As measured, Si0.5Ge0.5 (alloy, amorphous) has an optical gap of 1.43 eV (film, hydrogenated a-Si,Ge:H, about 50 at.% Ge, magnetron sputtered, Tauc plot). With WC, we obtain for zinc-blende SiGe (space group F-43m, #216) (ε_biax = -1.5% in the (001) plane) a computed band gap of 0.29 eV.